Computed values

Q: What does r2SCAN+rVV10 give for BaYCuTe3 (space group Cmcm, No. 63) (temp. 300 K)?
A: The cubic forces at classical thermal displacements percent of harmonic is 22, the four phonon percent of heat carrying phonons scattering is 13 and the tunnelling percent of conductivity is 9.